DFT results

Experiment gives NiTe2O5 (Pnma) a density of 5.71 g/cm³ (single crystal). According to r²SCAN+U, NiTe2O5 (space group Pnma) has a shear modulus of 26.8 GPa, a Young's modulus of 69.6 GPa, a Poisson ratio of 0.30, a density of 5.68 g/cm³, a hydrostatic bulk modulus of 56.3 GPa and a universal anisotropy index of 0.74.